CdLiCsS2 [I-4m2, #119] was studied in PBEsol, where its volume of the conventional unit cell (Z = 2) equals 247.7 Å³. Within SCAN, AlRhLi2 [F-43m, #216] is found to have a volume of the unit cell (Z = 4) of 209.2 Å³. Within r2SCAN, Sc11Ni4Ga9 [Cmmm] is found to have a unit cell volume (48 atoms) of 833.8 Å³. Within rMS-RPBEl, Mo3Nb [Fm-3m, #225] is found to have a volume of the conventional unit cell (Z = 4) of 257.3 Å³. HfSi2O3N2 [Pbam] was studied in r2SCAN, where its cell volume (16 atoms) equals 189.9 Å³. Within r2SCAN, URuAs2 [P4/nmm] is found to have a unit-cell volume (8 atoms) of 154.3 Å³ and a volume per atom of 19.29 Å³. AlGaScN3 [I4mm, #107] was studied in r2SCAN, where its unit cell volume equals 118.1 Å³ and its number of atoms in the cell equals 12. Be8Si8SbAs3P12 [C2, #5] was studied in HSE06, where its volume of the unit cell equals 1114 Å³ and its number of formula units Z equals 2. Cr2LaB6 [Immm, #71] was studied in SevenNet-l3i5 (machine-learned potential), where its volume of the unit cell (Z = 2) equals 172.4 Å³. Al2Ni3PdHf2 [P3m1, #156] was studied in MACE-MPA-0 (machine-learned potential), where its unit cell volume (Z = 1) equals 121.1 Å³. Within r2SCAN, Hg5STe4 [Imm2, #44] is found to have a cell volume V of 667.9 Å³ and a number of atoms in the cell of 20. SnIn2RbBr5 [Cmc21, #36] was studied in r²SCAN+rVV10, where its unit cell volume equals 1380 Å³, its number of atoms in the cell equals 36 and its volume per atom equals 38.34 Å³. Within PBE, β1-Ni3Si is found to have a cell volume V of 43.12 Å³ and a number of atoms in the cell of 4. Within HSE12s, La4PTe3 [Cmmm, #65] is found to have a volume of the unit cell (16 atoms) of 516.9 Å³ and a volume per atom of 32.30 Å³. AlSmO3 [Pnma, #62] was studied in r²SCAN+D4, where its unit-cell volume equals 207.4 Å³ and its number of atoms in the cell equals 20. LiNiPO4 [Pnma] was studied in r²SCAN+rVV10, where its unit-cell volume (Z = 4) equals 269.6 Å³.